Q: What does r2SCAN, against HSE06's band edges give for the point defect H<sub>i</sub> in Cu<sub>4</sub>Si<sub>4</sub>As<sub>4</sub>SeS<sub>3</sub> (space group #6)?
A: The donor energy level below the bottom of the conduction band is 0.79 eV, the acceptor charge transition level referenced to the VBM is 0.41 eV, the deepest defect level measured from the nearest band edge is 0.41 eV and the defect formation energy of interstitial hydrogen in the +1 charge state for E<sub>F</sub> at the top of the valence band is 1.39 eV.

Q: What does r2SCAN, against HSE06's band edges give for the point defect Na<sub>i</sub> in cubic pyrochlore Sc<sub>2</sub>Ge<sub>2</sub>O<sub>7</sub>?
A: The donor energy level below the bottom of the conduction band is 0.89 eV and the deepest defect level measured from the nearest band edge is 0.89 eV.